DFT results

compound	space group	functional	remark	total magnetic moment per formula unit [μB]
HfCoNi	Imma, no. 74	DFT (r2SCAN)	the magnetic order is undecided	0.00